Computed values

r²SCAN gives Ag$_6$MgS$_4$ (P4$_2$/nmc) an E$_{hull}$ of 49 meV/atom, an E$_{coh}$ of 3.15 eV atom⁻¹ and a mass density of 5.60 g cm⁻³.